[r2SCAN with HSE06 band edges] YBO2Se (Cmc21), Be on B's site, in the growth that favours it most: defect formation enthalpy with the Fermi energy at midgap = 0.86 eV
[r2SCAN with HSE06 band edges] 3R-copper indium oxide, point defect In_i, under the most favorable growth conditions for the defect (remark: further charges may be stable): defect formation enthalpy with the Fermi energy at midgap = 3.45 eV